DFT results

fcc Ti, ε_biax = -0.8% in the (111) plane by DFT (PBEsol) => resistivity at 300 K 35.5 μΩ cm [expt.: unstrained Ti (α, hcp, P63/mmc): resistivity 42 μΩ cm (293 K)]